DFT results

Task: estimate the r²SCAN with HSE06 band edges result for Si on Be's site in orthorhombic BeSiN2 (space group Pna21) (remark: further charges may be stable).
Answer: zero phonon line (hole capture at charge 0) 4.68 eV, relaxation energy (hole capture at charge 0) 1.71 eV, mean phonon energy (hole capture at charge 0) 90 meV, lower bound on the Huang Rhys factor (hole capture at charge 0) 19.0, classical barrier to nonradiative capture (hole capture at charge 0) 1.30 eV and emission peak if radiative (hole capture at charge 0) 2.98 eV

Q: What does DFT-PBEsol give for the PoGa2Se4(1 0 0) surface (space group I4/m) (11.3 Å thin film)?
A: The surface electron affinity is 4.61 eV.

Task: estimate the DFT-r2SCAN result for EuRhF6 (europium rhodium fluoride) (space group Fm-3m).
Answer: other spins edge below the valence band top 0.12 eV and other spins edge above the conduction band bottom 2.40 eV

Task: estimate the r²SCAN+rVV10 result for C7H7ClN4O (space group P-1).
Answer: electrons per atom (filled shells, N 2p) 3.0, band centre from the valence band top (filled shells, N 2p) -4.58 eV, electrons per atom (filled shells, Cl 3p) 5.0 and band centre from the valence band top (filled shells, Cl 3p) -3.35 eV

Task: estimate the r²SCAN and r²SCAN+rVV10 result for BaCaMgP2 (space group Cmc21) (remark: signs depend on the cell's orientation).
Answer: ions' part of the Pockels coefficient (r33) 1.90 pm/V, ions' part of the Pockels coefficient (r42) -1.19 pm/V, ions' part of the Pockels coefficient (r23) -0.97 pm/V, ions' part of the Pockels coefficient (r13) -1.18 pm/V and ions' part of the Pockels coefficient (r51) -0.45 pm/V

Q: What does DFT-r2SCAN give for Bi3Rh3O11 (bismuth rhodium oxide) (space group P-1) (remark: the magnetic order is undecided)?
A: The magnetic moment is 0.12 μB/atom.

Task: estimate the r²SCAN with HSE06 band edges result for H_i in Al4SnO7 (aluminum tin oxide) (space group Pmn21) (under the most favorable growth conditions for the defect).
Answer: formation energy with Fermi level in mid gap 0.95 eV

Q: What does r²SCAN+rVV10 give for C14H20N2NaO2P (space group Cc)?
A: The mean Bader charge (Na) is 0.88 e, the mean Bader charge (C) is 0.18 e, the mean Bader charge (P) is 1.62 e, the mean Bader charge (O) is -1.12 e, the mean Bader charge (N) is -1.65 e and the mean Bader charge (H) is 0.03 e.

Task: estimate the HSE06, as a correction to r²SCAN+rVV10 result for the copper(II) chromate(0 0 1) surface (space group P21/m).
Answer: surface ionisation energy by HSE06 9.52 eV and surface electron affinity by HSE06 at the most stable face 6.72 eV

Task: estimate the DFT-r2SCAN result for Hf2GeN4 (space group Pnma).
Answer: density 9.24 g/cm³, energy above competing phases 21 meV/atom and cohesive energy 6.39 eV/atom

Task: estimate the r²SCAN + SOC result for NiGaS2 (space group P-4m2).
Answer: spin magnetisation 0.16 T

Task: estimate the DFT-r2SCAN result for Mg2AuZn (space group P4/mmm).
Answer: mean interband ε2 from 800 to 2500 nm 54

Q: What does r²SCAN+rVV10 give for 119Sn Mössbauer spectroscopy of SnCd2GeAs4 (space group I-4)?
A: The isomer shift against CaSnO3 or SnO2 (Sn) is 1.81 mm/s, the quadrupole splitting (Sn) is 0.02 mm/s, the field gradient Vzz (Sn) is -0.23 ×10²¹ V/m² and the field gradient's asymmetry (Sn) is 0.00.

Task: estimate the DFT-r2SCAN result for Ba2Pd6CuGe (barium palladium copper germanide) (space group C2/m).
Answer: electrons per atom (filled shells, Ge 4s) 1.5, band centre from the Fermi level (filled shells, Ge 4s) -9.11 eV, electrons per atom (filled shells, Ge 4p) 2.8 and band centre from the Fermi level (filled shells, Ge 4p) -3.42 eV

Q: What does DFT-r2SCAN give for intermetallic LaAuGa4 (space group P21/m)?
A: The unscreened plasma energy of free electrons is 4.48 eV, the least unscreened plasma energy over polarisations is 4.17 eV, the lowest plasmon is 13.19 eV, the plasmonic quality −ε1/ε2 at 633 nm is 0.39, the sunlight absorbed by an opaque piece is 31 % and the daylight through a 10 nm film is 18 %.

Q: What does r²SCAN+rVV10 give for the (101) surface of Rb2CaCl4 (space group I4/mmm)?
A: The surface energy is 0.29 J/m2.